First-principles data

FeMnSe2 (space group Pccm, no. 49) was studied in r²SCAN, where its unit cell volume equals 190.0 Å³ and its number of formula units Z equals 2.
Within PET-OMat-S+D3(BJ) (machine-learned potential), Bi5SbSe2Te7 (space group P3m1, no. 156) is found to have a volume of the unit cell of 483.4 Å³ and a number of formula units Z of 1.